ordered MgTe₀.₅Se₀.₅ (P3m1), F-for-Te substitution (F_Te), at the chemical potential limit most favorable to the defect | r2SCAN+rVV10 with HSE06 band edges (remark: further charges may be stable) | E_form at the VBM (q = +1): -0.65 eV | E_form at the VBM (q = -1): 4.08 eV
pre-perovskite PbTiO3 (I4/m), interstitial Pb, in the growth that favours it most | r2SCAN with HSE06 band edges (remark: further charges may be stable) | E_form at the VBM (q = +2): -2.78 eV | E_form at the VBM (q = +1): -0.55 eV | E_form at the VBM (q = 0): 2.15 eV
hexagonal barium titanium oxide, native Ti interstitial (Tiᵢ), at the chemical potential limit most favorable to the defect | r2SCAN with HSE06 band edges (remark: further charges may be stable; The perfect crystal gains by a distortion that a defect or a carrier set off in another calculation, so it is probably unstable at 0 K, and these numbers are for the undistorted form) | E_form at the VBM (q = +3): -5.88 eV
CdInPSe (R3m), Mg-for-In substitution (Mg_In), at the chemical potential limit most favorable to the defect | r2SCAN+rVV10 with HSE06 band edges | E_form at the VBM (q = 0): 1.61 eV | E_form at the VBM (q = -1): 1.66 eV
Cu₂B₂SeS₃ (C2), Si-for-B substitution (Si_B), at the chemical potential limit most favorable to the defect | r2SCAN with HSE06 band edges | E_form at the VBM (q = +1): 0.47 eV | E_form at the VBM (q = 0): 2.65 eV | E_form at the VBM (q = -1): 4.54 eV
Na₂Cu₂ZrS₄ (C2/m), Al-for-Zr substitution (Al_Zr), at the chemical potential limit most favorable to the defect | r2SCAN with HSE06 band edges | E_form at the VBM (q = 0): 1.30 eV | E_form at the VBM (q = -1): 1.36 eV
PbB4O7 (Pmn21), B vacancy, site 4b at 0.25 0.82 0.97, in the growth that favours it most | r2SCAN with HSE06 band edges (remark: further charges may be stable) | E_form at the VBM (q = +3): 3.27 eV | E_form at the VBM (q = +2): 3.64 eV | E_form at the VBM (q = +1): 3.62 eV | E_form at the VBM (q = 0): 4.62 eV | E_form at the VBM (q = -1): 5.59 eV | E_form at the VBM (q = -2): 7.27 eV
Cd₂SnGeP₄ (I-4), Al-for-Ge substitution (Al_Ge), at the chemical potential limit most favorable to the defect | r2SCAN with HSE06 band edges | E_form at the VBM (q = +1): 0.90 eV | E_form at the VBM (q = 0): 0.90 eV | E_form at the VBM (q = -1): 0.93 eV
Mg₂Al₄Si₅O₁₈ (Cccm), antisite Al on the Si sublattice (Al_Si), 4a position (0, 0, 0.25), optimal growth conditions for forming this defect | r2SCAN with HSE06 band edges (remark: further charges may be stable) | E_form at the VBM (q = 0): 1.71 eV | E_form at the VBM (q = -1): 3.98 eV
scheelite-type CaMoO4 (I41/a), interstitial H, in the growth that favours it most | r2SCAN with HSE06 band edges | E_form at the VBM (q = +1): -1.88 eV | E_form at the VBM (q = 0): 1.87 eV | E_form at the VBM (q = -1): 6.54 eV
BaSi7N10 (Pc), interstitial Si, in the growth that favours it most | r2SCAN with HSE06 band edges (remark: further charges may be stable) | E_form at the VBM (q = +2): -0.35 eV | E_form at the VBM (q = +1): 2.32 eV | E_form at the VBM (q = 0): 5.77 eV | E_form at the VBM (q = -1): 10.24 eV | E_form at the VBM (q = -2): 13.96 eV | E_form at the VBM (q = -3): 19.27 eV
zirconium disulphide (R-3m), Sc-for-Zr substitution (Sc_Zr), at the chemical potential limit most favorable to the defect | r2SCAN+rVV10 with HSE06 band edges | E_form at the VBM (q = +1): 1.57 eV | E_form at the VBM (q = 0): 1.44 eV | E_form at the VBM (q = -1): 1.47 eV
Ag₂AlBS₄ (I-4), vacant Ag site (Va_Ag), Wyckoff 2c, x = 0, y = 0.5, z = 0.25, in the chemical potential limit that most favors the defect | r2SCAN with HSE06 band edges | E_form at the VBM (q = 0): 1.26 eV | E_form at the VBM (q = -1): 1.44 eV
ordered ZrSe₀.₅S₁.₅ (C2/m), antisite S on the Se sublattice (S_Se), at the chemical potential limit most favorable to the defect | r2SCAN+rVV10 with HSE06 band edges | E_form at the VBM (q = +2): 0.80 eV | E_form at the VBM (q = 0): -0.01 eV
silver fluorosulfonate (P2₁), N-for-O substitution (N_O), 2a position (0.06, 0.27, 0.75), optimal growth conditions for forming this defect | r2SCAN with HSE06 band edges (remark: further charges may be stable) | E_form at the VBM (q = 0): 2.91 eV | E_form at the VBM (q = -1): 5.18 eV
B1 calcium monosulfide, N-for-S substitution (N_S), at the chemical potential limit most favorable to the defect | r2SCAN with HSE06 band edges (remark: further charges may be stable) | E_form at the VBM (q = +2): 0.45 eV | E_form at the VBM (q = +1): 1.13 eV | E_form at the VBM (q = 0): 1.64 eV | E_form at the VBM (q = -1): 3.04 eV
Aurivillius-phase Bi₂W₂O₉ (Pbcn), native Bi interstitial (Biᵢ), at the chemical potential limit most favorable to the defect | r2SCAN with HSE06 band edges | E_form at the VBM (q = +3): -6.42 eV
BaCuScTe2Se (Cmcm), interstitial H, in the growth that favours it most | r2SCAN+rVV10 with HSE06 band edges (remark: further charges may be stable) | E_form at the VBM (q = +1): 1.43 eV | E_form at the VBM (q = 0): 2.12 eV | E_form at the VBM (q = -1): 2.71 eV
YPS (Pnma), vacant Y site (Va_Y), Wyckoff 4c, x = 0.01, y = 0.25, z = 0.15, in the chemical potential limit that most favors the defect | r2SCAN with HSE06 band edges (remark: further charges may be stable) | E_form at the VBM (q = -1): 3.34 eV | E_form at the VBM (q = -3): 4.93 eV
LiCuCO3 (P21/c), interstitial O, in the growth that favours it most | r2SCAN with HSE06 band edges (remark: further charges may be stable) | E_form at the VBM (q = -2): 4.86 eV
ordered Ge₀.₅Si₀.₅O₂ (P3₁21), F-for-O substitution (F_O), Wyckoff 6c, x = 0.13, y = 0.72, z = 0.79, in the chemical potential limit that most favors the defect | r2SCAN with HSE06 band edges | E_form at the VBM (q = +1): -2.29 eV | E_form at the VBM (q = 0): 1.98 eV | E_form at the VBM (q = -1): 6.49 eV
P₂Te₂O₉ (Cc), S-for-O substitution (S_O), 4a position (0.48, 0.11, 0.39), optimal growth conditions for forming this defect | r2SCAN with HSE06 band edges (remark: further charges may be stable) | E_form at the VBM (q = +2): -2.26 eV | E_form at the VBM (q = +1): -0.21 eV | E_form at the VBM (q = 0): 0.92 eV
KCu₄AsS₄ (P2₁), antisite As on the Cu sublattice (As_Cu), 2a position (0.42, 0.12, 0.87), optimal growth conditions for forming this defect | r2SCAN with HSE06 band edges | E_form at the VBM (q = 0): 2.09 eV | E_form at the VBM (q = -1): 3.49 eV | E_form at the VBM (q = -2): 5.03 eV
orthorhombic Y₂TiO₅, native Ti interstitial (Tiᵢ), at the chemical potential limit most favorable to the defect | r2SCAN with HSE06 band edges (remark: further charges may be stable) | E_form at the VBM (q = +4): -11.09 eV | E_form at the VBM (q = +3): -8.54 eV | E_form at the VBM (q = +2): -5.32 eV | E_form at the VBM (q = 0): 3.35 eV